Calculated properties

Ca₄Se₃ (#166) by rev-vdW-DF2 → unit cell volume (hexagonal axes) 607.0 Å³, number of formula units Z 3, volume per atom 28.90 Å³
C12H8Cl5NO (P-1) by r2SCAN+rVV10 → unit cell volume 658.8 Å³, number of formula units Z 2, volume per atom 12.20 Å³